Computed values

Q: What does HSE06 give for SrCa2SnO [P4/mmm]?
A: The conventional cell volume is 120.7 Å³, the number of formula units Z is 1 and the volume per atom is 24.14 Å³.